Crystal	Space group	Case	expt.	Theory	Remark	Result
InGeAsS	P3m1	-	-	r2SCAN+rVV10	-	principal EFG component V_zz at the In site -11.2 ×10²¹ V/m²; EFG asymmetry (In) 0.00; modulus of the indium nuclear quadrupole coupling e²Qq/h 210 MHz; position of the highest-frequency peak in the indium NQR spectrum 34.9 MHz; principal EFG component V_zz at the Ge site -2.66 ×10²¹ V/m²; EFG asymmetry (Ge) 0.00
Hf1 O4 Zr1	I41md	-	-	r²SCAN	signs depend on the cell's orientation	second-order NLO tensor element d33 0.05 pm/V; second-order NLO tensor element d31 0.03 pm/V
Hf2 Rh1 V3	R-3m	-	-	SevenNet-l3i5 (machine-learned potential)	without LO-TO splitting	ω_max(Γ) 281 cm^-1
Ag1 Pu1 Se1 Te1	C2/m	-	-	HSE	-	calculated smallest direct band-gap energy E_g,dir 1.94 eV
Be2 Gd2 Ge1 O7	P-421m	-	-	r²SCAN	-	convex hull distance ΔE_hull 0.0 meV per atom; atomisation energy per atom 6.37 eV/atom; ρ 6.39 g/cm^3
Ga1 La1 Sc1 Zn1	F-43m	-	-	r²SCAN	-	interband ε_2 at 0.5 eV 30; interband ε_2 at 0.75 eV 25; interband ε_2 at 1 eV 25; interband ε_2 at 1.25 eV 31; interband ε_2 at 1.5 eV 29; interband ε_2 at 2 eV 23
Ca2 Se4 Zr1	Pbam	for T = 300 K	-	r2SCAN+rVV10	-	ω at 50% κ_ph accumulation 49 cm^-1; ω at 90% κ_ph accumulation 149 cm^-1
Cs2Hf8NiBe7HgTe8	P1	-	-	r2SCAN+rVV10	-	heat of formation -0.70 eV/atom
Zr2Si(101) on TaSi2(0001)	-	-	-	r2SCAN+rVV10	-	work of separation (WoS) 3.57 J/m²; shortest distance across the interface 2.45 Å; work function difference (Zr2Si minus TaSi2) -0.933 eV
Ag3 Sc2 Sn3	Pmmm	-	-	r²SCAN	-	modulus of elasticity in shear 32.3 GPa; modulus of elasticity 85.6 GPa; Poisson's ratio (μ) 0.32; ρ 7.73 g/cm^3; inverse volume compressibility 81.1 GPa; elastic anisotropy index Aᵁ 0.31
Al1 Ge1 Mn2	P4/mmm	-	-	optB86b-vdW	-	net magnetization 0.64 Bohr magnetons per atom
Pb2GaAlS5	Cmc21	-	-	r²SCAN	-	6s orbital population per Pb atom (occupied states) 1.9; occupied Pb 6s band center relative to the valence band maximum -7.14 eV; 6p orbital population per Pb atom (occupied states) 1.5; 4s orbital population per Ga atom (occupied states) 1.0; occupied Ga 4s band center relative to the valence band maximum -7.96 eV; 4p orbital population per Ga atom (occupied states) 1.7
CdZnTeSe	R3m	-	-	r2SCAN+rVV10 and r2SCAN	-	elastic constant C11 74.8 GPa; elastic constant C12 34.6 GPa; elastic constant C13 35.3 GPa; elastic constant C33 95.8 GPa; elastic constant C44 16.1 GPa; elastic constant C14 -6.8 GPa
orthorhombic InS	Pnnm	-	density 5.2 g/cm³ (orthorhombic, 298 K)	r2SCAN+rVV10	-	ρ 5.15 g/cm^3; energy relative to competing phases -35 meV per atom; atomisation energy per atom 3.57 eV/atom
Ag2In2Sb	P-3m1	-	-	GGA-PBEsol	without LO-TO splitting	ω_max(Γ) 127 cm^-1
Cl4 In1 La1	Pnma	-	-	r2SCAN+rVV10	-	convex hull distance ΔE_hull 3 meV per atom; atomisation energy per atom 4.27 eV/atom; ρ 4.12 g/cm^3
Yb3Ge5 in contact with InAs(110)	-	-	-	r2SCAN with HSE06 band edges	this method failed a lab check: a barrier's change between two contacts on one III–V crystal; this method failed a lab check: a barrier's change between two nitrides or other such compounds on Si or Ge	E_c − E_F at the interface -0.559 eV; E_F − E_v at the interface 0.808 eV
Ge8 Ru1 Y4	Pmm2	-	-	r²SCAN	-	plasma frequency ω_p 3.59 eV; rms Fermi velocity ⟨v_F²⟩^(1/2) 4.62 ×10⁵ m/s; ρ·λ 20.0 ×10⁻¹⁶ Ω m²; plasma frequency along the direction where it is lowest 1.67 eV; maximum Drude plasma frequency 4.70 eV; resistivity scaling figure of merit ρλ for the best axis 12.6 ×10⁻¹⁶ Ω m²
(H3O)FeO(AsF6)2	Pnma	-	-	r2SCAN+U+rVV10	-	volume 11.3 A^3/atom
Ga2STe2	Imm2	neutral S interstitial, 35-atom cell, from the pure elements	-	mBEEF	doubtful: it includes the strain energy of another functional's geometry	defect formation enthalpy ΔH_f 1.30 eV
Mo1 O12 Y6	R-3	+1.5% [11-20] uniaxial strain	-	GGA-PBEsol	-	total (electronic + ionic) dielectric constant 29.4
As4 At1 Fr1 O6	P6/mmm	-	-	r2SCAN+rVV10 shifted to the HSE06 gap	-	refractive index in the long-wavelength limit 2.11; high-frequency dielectric constant 4.44; refractive index at 589 nm 2.20; birefringence in the long-wavelength limit 0.155; birefringence at 589 nm 0.190; V-number 16
Cu9 Pd2 Pt1	P4/mmm	-	-	DFT-LDA	-	density of states within about 0.4 eV of the Fermi energy 0.396 states/eV per atom
ZrIr	Pnma	-	-	r²SCAN	-	density of states at the Fermi level with spin-orbit coupling 0.49 per eV per atom; binding energy per atom relative to free atoms (SOC included) 6.93 eV/atom